Computed values

compound & space group & method & result \\
\hline
K$_2$MgB$_4$N$_4$H$_{20}$ & I4$_1$/a, #88 & DFT-r2SCAN & elastic constant (C16) -3.1 GPa \\
ammonium tetrafluoroaluminate (NH$_4$AlF$_4$) & P4$_2$/mbc, #135 & r²SCAN+rVV10 & elastic constant (C11) 120 GPa; elastic constant (C12) 39.6 GPa; elastic constant (C13) 31.4 GPa; elastic constant (C33) 106 GPa; elastic constant (C44) 22.9 GPa; elastic constant (C66) 78.2 GPa \\
Er$_2$Cr$_2$C$_3$ & C2/m, #12 & DFT-r2SCAN & elastic constant (C11) 268 GPa; elastic constant (C12) 95.8 GPa; elastic constant (C13) 108 GPa; elastic constant (C22) 272 GPa; elastic constant (C23) 105 GPa; elastic constant (C33) 301 GPa \\
SrWN3 & C2/m & DFT-r2SCAN & elastic constant (C11) 108 GPa; elastic constant (C12) 80.2 GPa; elastic constant (C13) 63.0 GPa; elastic constant (C22) 229 GPa; elastic constant (C23) 100 GPa; elastic constant (C33) 179 GPa \\
C22H24N4O4Zn & P-1 & r²SCAN+rVV10 & elastic constant (C11) 37.4 GPa; elastic constant (C12) 12.7 GPa; elastic constant (C13) 18.9 GPa; elastic constant (C22) 14.4 GPa; elastic constant (C23) 9.1 GPa; elastic constant (C33) 21.6 GPa \\
TbPO4 & I41/amd & DFT-r2SCAN & elastic constant (C11) 288 GPa; elastic constant (C12) 31.2 GPa; elastic constant (C13) 102 GPa; elastic constant (C33) 381 GPa; elastic constant (C44) 75.1 GPa; elastic constant (C66) 16.6 GPa \\
ScTi$_2$N$_3$ & Immm, #71 & DFT-r2SCAN & elastic constant (C11) 518 GPa; elastic constant (C12) 129 GPa; elastic constant (C13) 157 GPa; elastic constant (C22) 538 GPa; elastic constant (C23) 127 GPa; elastic constant (C33) 518 GPa \\
MnHfO$_3$ & R$\bar{3}$, #148 & r²SCAN+U & elastic constant (C11) 294 GPa; elastic constant (C12) 155 GPa; elastic constant (C13) 96.7 GPa; elastic constant (C33) 206 GPa; elastic constant (C44) 44.5 GPa; elastic constant (C14) 12.1 GPa \\
Ca$_2$Mn$_3$CuGe$_4$ & P$\bar{4}$m2, #115 & DFT-r2SCAN & elastic constant (C11) 141 GPa; elastic constant (C12) 23.4 GPa; elastic constant (C13) 43.5 GPa; elastic constant (C33) 148 GPa; elastic constant (C44) 50.3 GPa; elastic constant (C66) 36.7 GPa \\
TiV$_3$W$_4$ & Pmmm, #47 & DFT-r2SCAN & elastic constant (C44) 75.1 GPa; elastic constant (C55) 46.5 GPa; elastic constant (C66) 30.4 GPa \\
MoO(PO$_4$) & Pnma, #62 & r²SCAN+U & elastic constant (C11) 116 GPa; elastic constant (C12) 47.1 GPa; elastic constant (C13) 33.1 GPa; elastic constant (C22) 297 GPa; elastic constant (C23) 24.5 GPa; elastic constant (C33) 56.7 GPa \\
SrAu$_2$Si$_2$ & I4/mmm, #139 & DFT-r2SCAN & elastic constant (C11) 156 GPa; elastic constant (C12) 42.2 GPa; elastic constant (C13) 77.1 GPa; elastic constant (C33) 165 GPa; elastic constant (C44) 56.0 GPa; elastic constant (C66) 28.2 GPa \\
CsAu$_3$Se$_2$ & P$\bar{3}$m1, #164 & r²SCAN+rVV10 & elastic constant (C11) 32.0 GPa; elastic constant (C12) 14.7 GPa; elastic constant (C13) 15.5 GPa; elastic constant (C33) 20.3 GPa; elastic constant (C44) 14.4 GPa; elastic constant (C14) -6.9 GPa \\
La$_4$As$_3$ & I$\bar{4}$3d, #220 & r²SCAN+rVV10 & elastic constant (C11) 127 GPa; elastic constant (C12) 39.2 GPa; elastic constant (C44) 28.6 GPa \\
SrIr$_2$Ga$_2$ & Fddd, #70 & DFT-r2SCAN & elastic constant (C44) 41.1 GPa; elastic constant (C55) 50.6 GPa; elastic constant (C66) 33.9 GPa \\
TaPtCu$_4$ & F$\bar{4}$3m, #216 & DFT-r2SCAN & elastic constant (C11) 349 GPa; elastic constant (C12) 155 GPa; elastic constant (C44) 100 GPa \\